First-principles data

1. Ni$_4$AgCuSnSb [I$\bar{4}$m2, no. 119]: PET-OMat-S (machine-learned potential) unit cell volume (Z = 4) 450.4 Å³
2. Hf$_5$Zn$_2$Al [I4/mmm, no. 139]: BEEF-vdW unit cell volume (Z = 2) 310.0 Å³
3. wolframite indium niobate: PET-MAD-S 1.6 (machine-learned potential) unit cell volume (12 atoms) 144.6 Å³
4. Ga$_4$SeS$_3$ [Pm, no. 6]: DFT-PBEsol (remark: doubtful) unit cell volume 184.2 Å³, number of atoms in the cell 8, volume per atom 23.02 Å³
5. zinc-blende gallium antimonide: DFT (r2SCAN) unit cell volume (8 atoms) 230.6 Å³, volume per atom 28.82 Å³
6. La3Rh4As4 [Pmmm]: DFT (r2SCAN) unit cell volume 223.3 Å³, number of formula units Z 1
7. RbCoO$_2$ [P6$_3$/mmc, no. 194]: mBEEF unit cell volume 97.92 Å³, number of formula units Z 2, volume per atom 12.24 Å³
8. MnNi$_2$S$_6$ [C2/m, no. 12]: rVV10 unit cell volume (18 atoms) 320.3 Å³
9. InGa3As4 [Cc]: SevenNet-0+D3(BJ) (machine-learned potential) unit cell volume 775.1 Å³, number of atoms in the cell 32
10. Fe$_2$AlB$_2$ MAB phase: rMS-RPBEl unit cell volume (10 atoms) 91.67 Å³
11. CoNi$_5$In$_2$ [I4/mmm, no. 139]: SevenNet-l3i5 (machine-learned potential) unit cell volume 209.1 Å³, number of formula units Z 2, volume per atom 13.07 Å³
12. TaAl$_2$ [Pnma, no. 62]: DFT-PBEsol unit cell volume (12 atoms) 191.4 Å³, volume per atom 15.95 Å³
13. CaPt [Pm$\bar{3}$m, no. 221]: DFT (r2SCAN) unit cell volume 41.48 Å³, number of atoms in the cell 2
14. MoSiC2 [P3m1]: PW91 unit cell volume 94.64 Å³, number of formula units Z 2
15. BeZnPb2As4 [Fmm2]: PET-MAD-S 1.6 (machine-learned potential) unit cell volume 804.8 Å³, number of formula units Z 4, volume per atom 25.15 Å³
16. MnAgGa$_2$Te$_4$ [I$\bar{4}$2m, no. 121]: DFT-PBEsol unit cell volume 478.2 Å³, number of formula units Z 2
17. CsLi10MgGeSb3S16 [P-1]: r2SCAN+rVV10 unit cell volume 1484 Å³, number of formula units Z 2
18. YHf2Nb [Pmm2]: PET-OMAD-S (machine-learned potential) unit cell volume (Z = 1) 89.18 Å³
19. L12 Pd$_3$Sn: revTPSS unit cell volume (Z = 1) 62.62 Å³
20. NbCoGa2 [P4/mmm]: DFT (r2SCAN) unit cell volume (Z = 1) 55.83 Å³
21. CsRbCr$_2$F$_6$ [I422, no. 97]: r2SCAN+U unit cell volume 321.8 Å³, number of formula units Z 2
22. NaAg$_2$PS$_4$ [I$\bar{4}$2m, no. 121]: DFT (r2SCAN) unit cell volume 359.0 Å³, number of atoms in the cell 16
23. MgIrZn$_2$ [I$\bar{4}$m2, no. 119]: DFT (r2SCAN) unit cell volume (Z = 2) 115.5 Å³
24. WMo$_2$Cr [P4/mmm, no. 123]: DFT (LDA) unit cell volume 56.53 Å³, number of atoms in the cell 4